{"compound": "Ba6S5Cl", "space_group": "C2/m, No. 12", "method": "r2SCAN+rVV10", "shortest Ba–S distance [angstrom]": 3.10, "shortest Ba–Cl distance [angstrom]": 3.26}
{"compound": "Ti2Nb8Mo", "space_group": "C2/m", "method": "r²SCAN", "remark": "metallic, and in good metals electrons carry most of the heat", "B/G": 3.97, "longitudinal speed of sound [km s⁻¹]": 5.29, "shear wave velocity [km s⁻¹]": 2.30, "average elastic wave velocity vm [km s⁻¹]": 2.59, "Debye temperature [K]": 297, "κph,min [W m⁻¹ K⁻¹]": 0.81}
{"compound": "Rh5Mn", "space_group": "P-3m1, No. 164", "method": "rVV10", "net spin moment [Bohr magnetons per atom]": 0.3}
{"compound": "Li8PuO6", "space_group": "R-3, No. 148", "method": "r²SCAN", "maximum phonon wavenumber [cm^-1]": 741, "frequency of the uppermost LO branch as q → 0 [cm^-1]": 720, "first moment of the normalized phonon density of states [cm^-1]": 383, "first-moment Debye temperature [K]": 735, "largest phonon DOS gap [cm^-1]": 39, "ZPE [meV per atom]": 71.2}
{"compound": "Al2(CN2)3", "space_group": "R-3c, No. 167", "system": "hole transport", "method": "r2SCAN + spin-orbit coupling", "Seebeck coefficient S at T = 900 K and doping concentration 1e+18 cm⁻³ [μV K⁻¹]": 827, "Seebeck coefficient S at T = 900 K and doping concentration 1e+19 cm⁻³ [μV K⁻¹]": 628, "Seebeck coefficient S at T = 900 K and doping concentration 1e+20 cm⁻³ [μV K⁻¹]": 430, "Seebeck coefficient S at T = 900 K and doping concentration 1e+21 cm⁻³ [μV K⁻¹]": 233}
{"compound": "In4GaAs5 (100) surface", "space_group": "I-4m2, No. 119", "system": "film 8.5 angstroms in thickness", "method": "r²SCAN", "surface IP [eV]": 5.1}
{"compound": "Hf3RuCN3", "space_group": "Pm-3m, No. 221", "system": "in the Hf3ZrCN3 lattice", "method": "GGA-PBEsol", "D(E) averaged from about 0.2 eV below to about 0.2 eV above EF [states/eV per atom]": 0.443, "maximum local spin moment [μB]": 0.000}
{"compound": "C10H12Br4CuN2", "space_group": "C2/c, No. 15", "method": "r2SCAN+rVV10 shifted to the HSE06 gap", "theoretical offset of the absorption onset above the band gap [eV]": 0.05, "threshold energy for direct absorption of 10 per micrometer [eV]": 3.04, "absorption coefficient at 589 nm from direct transitions [per μm]": 0.00, "photovoltaic efficiency limit of a 0.5 μm film from direct optical transitions [%]": 13.9}
{"compound": "CuInSn", "space_group": "F-43m, No. 216", "method": "r²SCAN", "superconducting gap parameter Δ [meV]": 0.037, "London magnetic penetration depth [nm]": 31, "SC coherence length (ξ) [nm]": 4800, "renormalized Sommerfeld coefficient γ0(1 + λep) [mJ/(K² mol of formula units)]": 3.4, "Fermi-level density of states g(EF) summed over spin [per eV per atom]": 0.34, "unscreened plasma frequency [eV]": 7.6}
{"compound": "Cr(Se2O5)(HSeO3)", "space_group": "P21/c, No. 14", "method": "HSE", "theoretical bandgap [eV]": 4.7}
{"compound": "In5Ga2Te5Se2", "space_group": "Cm, No. 8", "method": "r²SCAN", "D(E) averaged from about 0.4 eV below to about 0.4 eV above EF [states/eV per atom]": 0.391}
{"compound": "La2Se2HF", "space_group": "P-6m2, No. 187", "method": "DFT-LDA", "directionally averaged hole effective mass (harmonic mean) [m0]": 0.941, "isotropic shear modulus μ (Hill approximation) [GPa]": 52.95, "Young's modulus (Voigt–Reuss–Hill average) [GPa]": 132.7, "elastic stiffness c11 [GPa]": 175.3, "elastic stiffness c12 [GPa]": 69.37}
{"compound": "Co3Cu2", "space_group": "Cm, No. 8", "system": "neutral interstitial N atom, copper-rich, 30 atoms/cell", "method": "r²SCAN", "defect formation energy [eV]": 0.7}
{"compound": "V2MnFe", "space_group": "Fm-3m, No. 225", "method": "r²SCAN", "reflectivity for light of wavelength 450 nm [%]": 48, "reflectivity for light of wavelength 550 nm [%]": 49, "reflectivity for light of wavelength 633 nm [%]": 51, "reflectivity for light of wavelength 650 nm [%]": 51}
{"compound": "Ag2MgSiSeS3", "space_group": "Cm, No. 8", "method": "r²SCAN", "volume [Å³ per atom]": 22}
{"compound": "SrB2C2", "space_group": "I4/mcm, No. 140", "system": "hole transport", "method": "r2SCAN + spin-orbit coupling", "remark": "The undoped crystal's own electrons and holes change the coefficient by 10 μV/K or more up to 10¹⁸ per cm³ at 600 K and up to 10¹⁹ at 900 K, and the second set's often at heavier doping and lower temperature too. Those values hang on the gap, and on giving electrons and holes the same relaxation time. r2SCAN usually makes a gap too narrow. HSE06 gives these bands a gap of 0.85 eV", "Seebeck coefficient S at T = 300 K and doping concentration 1e+18 cm⁻³ [μV K⁻¹]": 562, "Seebeck coefficient S at T = 300 K and doping concentration 1e+19 cm⁻³ [μV K⁻¹]": 365, "Seebeck coefficient S at T = 300 K and doping concentration 1e+20 cm⁻³ [μV K⁻¹]": 182, "Seebeck coefficient S at T = 300 K and doping concentration 1e+21 cm⁻³ [μV K⁻¹]": 79}